With r2SCAN+U+rVV10, we obtain for 6H-rubidium trichloromanganate a volume per atom of 25.9 A^3/atom.
With r2SCAN+U, we obtain for FeSr$_2$O$_4$ (I4/mmm, #139) an electric field gradient V$_{zz}$ at Sr of -2.23 ×10²¹ V/m², a (V$_{xx}$ − V$_{yy}$)/V$_{zz}$ at the Sr site of 0.00, a magnitude of e²qQ/h at the Sr site of 16.4 MHz, a highest NQR transition frequency for Sr of 2.74 MHz, an electric field gradient V$_{zz}$ at Fe of -1.50 ×10²¹ V/m² and a (V$_{xx}$ − V$_{yy}$)/V$_{zz}$ at the Fe site of 0.00.
With r2SCAN+rVV10, we obtain for 2H-niobium(IV) selenide (P6$_3$/mmc, #194) a DOS near E$_F$ (about ±0.2 eV) of 0.931 states/eV per atom.
Calculations on Ca3Ag2Zn (Cmmm) with r²SCAN yield a bare conduction-electron plasma energy E$_p$ of 5.97 eV, a smallest principal Drude plasma energy ħω_p of 5.69 eV, a position of the lowest plasmon resonance of 7.07 eV, a −Re(ε)/Im(ε) at a wavelength of 633 nm of 0.71, a solar absorptance of an opaque sample of 29 % and a visible light transmission (VLT) through a 10 nm film of 51 %.
With r2SCAN+rVV10 shifted to the HSE06 gap, we obtain for BaLaCuSe3 (Pnma) a computed absorption onset relative to the band gap of 0.44 eV, an energy at which direct absorption first reaches 10 per micrometre of 3.39 eV, an α$_{dir}$(589 nm) of 0.024 per μm and a η$_{max}$ of an ideal 0.5 μm thick solar cell (direct transitions only) of 11.7 %.
With HSE06 with spin–orbit coupling, we obtain for positive charge carriers (holes) in alpha-bismuth orthoarsenate a thermopower at 600 K for a doping level of 1e+18 cm⁻³ of 780 μV/K, a thermopower at 600 K for a doping level of 1e+19 cm⁻³ of 582 μV/K, a thermopower at 600 K for a doping level of 1e+20 cm⁻³ of 383 μV/K and a thermopower at 600 K for a doping level of 1e+21 cm⁻³ of 185 μV/K.
With r²SCAN, we obtain for Mg2GaSbO6 (R3) a modulus of rigidity of 96.8 GPa, a modulus of elasticity of 247 GPa, a Poisson's ratio of 0.28, a mass density of 5.38 g/cm³, a bulk modulus B of 184 GPa and an A$_U$ of 0.19.
Calculations on an O interstitial ($\mathrm{O_{i}}$) in tetragonal yttrium orthoniobate (I4$_1$/a, #88) (in the growth that favours it most) with r2SCAN with HSE06 band edges yield a formation energy in the +2 charge state with the Fermi level at the valence band maximum of 0.88 eV, a formation energy in the +1 charge state with the Fermi level at the valence band maximum of 1.71 eV, a formation energy in the 0 charge state with the Fermi level at the valence band maximum of 2.65 eV, a formation energy in the -1 charge state with the Fermi level at the valence band maximum of 5.33 eV and a formation energy in the -2 charge state with the Fermi level at the valence band maximum of 7.75 eV.
With r²SCAN, we obtain for MgAl$_2$O$_4$ (magnesium aluminium oxide) (P3m1, #156) a distance between the nearest aluminum and oxygen atoms of 1.81 Å and a distance between the nearest magnesium and oxygen atoms of 1.91 Å.
With r²SCAN, we obtain for Sn$_3$Ba$_2$O$_8$ (C2/m, #12) (at 600 K) a frequency at 50% cumulative lattice thermal conductivity for 100 nm grains of 59 cm^-1 and a frequency at 90% cumulative lattice thermal conductivity for 100 nm grains of 204 cm^-1.
With r2SCAN, Reuss's bound at 300 K, we obtain for LaB$_6$ (lanthanum hexaboride) (Pm$\bar{3}$m, #221) a B$_0$ of 173 GPa. Experiment gives it a bulk modulus of 173 GPa (CaB6 type).
With r²SCAN, we obtain for In$_6$Pd$_6$Ca (Immm, #71) a Pd 4d orbital occupancy per atom of 9.3, a normalized first moment of the occupied Pd 4d projected density of states about E$_F$ of -3.09 eV, an In 5s orbital occupancy per atom of 1.2, a normalized first moment of the occupied In 5s projected density of states about E$_F$ of -5.62 eV, an In 5p orbital occupancy per atom of 2.1 and a normalized first moment of the occupied In 5p projected density of states about E$_F$ of -3.22 eV.
Calculations on CuSr (Cmcm, #63) with BEEF-vdW yield a volume per atom of 29.4 A^3/atom.
With r2SCAN+rVV10, we obtain for Sn$_2$BiYO$_7$ (Imma, #74) a net spin moment of 0.00 μB/atom.
Calculations on Sn$_2$ZrS$_4$Se$_2$ (P3m1, #156) (at 1 GPa) with PET-OMat-S+D3(BJ) (machine-learned potential) yield a volume per atom of 22.6 A^3/atom.
With r²SCAN, we obtain for CuNiCo4S8 (F-43m) a second-order elastic constant C$_{11}$ of 167 GPa, a second-order elastic constant C$_{12}$ of 80.6 GPa and a second-order elastic constant C$_{44}$ of 52.1 GPa.
With r2SCAN+U, we obtain for Cr$_2$P$_3$O$_{11}$ (C2/c, #15) a formation enthalpy of -2.37 eV per atom.
With r²SCAN, we obtain for Sc5MgAl3 (P63/mcm) a second-order elastic constant C$_{11}$ of 149 GPa, a second-order elastic constant C$_{12}$ of 50.6 GPa, a second-order elastic constant C$_{13}$ of 22.4 GPa, a second-order elastic constant C$_{33}$ of 152 GPa and a second-order elastic constant C$_{44}$ of 50.0 GPa.
Calculations on RbFeVSe3 (P21/m) with r²SCAN yield a volume per atom of 24.8 A^3/atom.
Calculations on PdFe$_2$Ba$_3$O$_9$ (P$\bar{3}$m1, #164) with r2SCAN+U yield a free-carrier plasma frequency of 1.02 eV, a root-mean-square Fermi velocity of 0.87 ×10⁵ m/s, a ρ·λ of 45.5 ×10⁻¹⁶ Ω m², a lowest Drude plasma frequency of 0.61 eV, a maximum plasma frequency of 1.18 eV and an electrical resistivity times electron mean free path (ρ·λ) for transport along the best axis of 35.9 ×10⁻¹⁶ Ω m².
With r²SCAN, we obtain for BaGe$_6$N$_8$ (Imm2, #44) (at 600 K) a frequency at 50% cumulative lattice thermal conductivity for 100 nm grains of 121 cm^-1 and a frequency at 90% cumulative lattice thermal conductivity for 100 nm grains of 282 cm^-1.
With r2SCAN+rVV10 with HSE06 band edges, we obtain for H in an interstitial position ($\mathrm{H_{i}}$) in AuSeO$_3$Cl (P$\bar{1}$, #2) a 0–0 transition energy for hole capture starting from charge state 0 of 1.90 eV, an E$_{rel}$ (h⁺ capture at q = 0) of 0.48 eV, a mean phonon energy ħω for hole capture at q = 0 of 65 meV, a luminescence peak if a centre of charge 0 captures a hole radiatively of 1.42 eV and a FWHM at 300 K of the luminescence from hole capture by a centre of charge 0 of 0.45 eV.
With r²SCAN, we obtain for the double perovskite lanthanum zinc titanate (11$\bar{3}$) surface a surface energy of 1.12 J/m2.
With r²SCAN, we obtain for Ga$_3$Mg$_{13}$ (Amm2, #38) a Ga 4s orbital occupancy per atom of 1.7, a normalized first moment of the occupied Ga 4s projected density of states about E$_F$ of -6.11 eV, a Ga 4p orbital occupancy per atom of 3.4 and a normalized first moment of the occupied Ga 4p projected density of states about E$_F$ of -2.72 eV.